Simulation summary

Crystal, Symmetry, Method, Result
B₁₃Ge₂, #166, PET-OMAD-S (machine-learned potential), "volume of the unit cell (hexagonal axes, Z = 3) 419.9 Å³; volume per atom 9.331 Å³"
NbHfCN, #156, SevenNet-l3i5 (machine-learned potential), volume of the unit cell 46.96 Å³; number of atoms in the cell 4
Au₄Cs, #63, DFT-r2SCAN, volume of the unit cell (Z = 4) 670.6 Å³
TiCdBr₆, #148, DFT-r2SCAN, volume of the unit cell (hexagonal axes) 679.5 Å³; number of formula units Z 3
Co₂Ta₃Si₂B, #63, DFT-PBE, volume of the unit cell 417.3 Å³; number of formula units Z 4
K2CuAuO4, Amm2, DFT-r2SCAN, volume of the unit cell (16 atoms) 293.2 Å³
boron subphosphide, #166, r2SCAN+D3, volume of the unit cell (hexagonal axes) 362.9 Å³; number of atoms in the cell 42
rubidium oxide, #164, r2SCAN+rVV10, volume of the unit cell 84.12 Å³; number of atoms in the cell 3
RhMo₅Nb₆, #71, DFT-r2SCAN, volume of the unit cell 396.9 Å³; number of atoms in the cell 24
ordered Al₂Ge₀.₅Si₀.₅As₂, #160, DFT-HSE06, volume of the unit cell (hexagonal axes) 681.0 Å³; number of atoms in the cell 30
NiCs₄O₄, #12, DFT-PBEsol, volume of the unit cell (Z = 2) 404.8 Å³; volume per atom 22.49 Å³
HfZr3, Pmm2, DFT-r2SCAN, volume of the unit cell 92.84 Å³; number of formula units Z 1; volume per atom 23.21 Å³
InNaSe₂, #166, DFT-PBEsol, volume of the unit cell (hexagonal axes) 285.5 Å³; number of atoms in the cell 12
hexagonal Li3Sb, P63/mmc, DFT-PBEsol, volume of the unit cell (8 atoms) 155.3 Å³; volume per atom 19.41 Å³
AuSbS₃, #2, r2SCAN+rVV10, volume of the unit cell 229.8 Å³; number of formula units Z 2; volume per atom 22.98 Å³
Ti₂BiRbO₆, #15, DFT-r2SCAN, volume of the unit cell (40 atoms) 707.2 Å³
PtSn2Nb2S10, P-3m1, r2SCAN+D3(BJ), volume of the unit cell 311.1 Å³; number of formula units Z 1; volume per atom 20.74 Å³
Sc₄S₃O₃, #5, DFT-PBEsol, volume of the unit cell (20 atoms) 335.0 Å³
Ag2HgSiTe2Se2, C2, r2SCAN+rVV10, volume of the unit cell 441.9 Å³; number of formula units Z 2
HgBaO₂, #187, DFT-r2SCAN, volume of the unit cell (Z = 5) 467.8 Å³
TlAsO₂, #57, DFT-r2SCAN, volume of the unit cell 301.9 Å³; number of formula units Z 4
WPtO₄, #84, r2SCAN+U, volume of the unit cell 218.8 Å³; number of formula units Z 2
Nb₂TiSi₅Ge, #5, HSE03, volume of the unit cell (Z = 2) 261.9 Å³
Pt3ZrTi2S12, P-31m, r2SCAN+rVV10, volume of the unit cell 356.0 Å³; number of atoms in the cell 18
Na2Nb3F9, C2/m, DFT-r2SCAN, volume of the unit cell 830.5 Å³; number of atoms in the cell 56
CoCrB₂O₆, #13, r2SCAN+U, volume of the unit cell (Z = 2) 166.4 Å³
BiLaCs₂Se₄, #10, DFT-r2SCAN, volume of the unit cell 283.2 Å³; number of atoms in the cell 8; volume per atom 35.40 Å³
Sr2Rh4ZnSb3, P-4m2, DFT-r2SCAN, volume of the unit cell 211.6 Å³; number of formula units Z 1; volume per atom 21.16 Å³
wurtsalt ZrZnN₂, #156, DFT-r2SCAN, volume of the unit cell 49.24 Å³; number of formula units Z 1
SnIn₂ZnO₆, #187, DFT-PBEsol, volume of the unit cell (Z = 1) 126.6 Å³; volume per atom 12.66 Å³
ordered PbS₀.₂Se₀.₆Te₀.₂, #107, PET-OMat-S (machine-learned potential), volume of the unit cell 617.6 Å³; number of atoms in the cell 20
WMo2CoB3, Cmcm, DFT-PBE, volume of the unit cell 289.2 Å³; number of atoms in the cell 28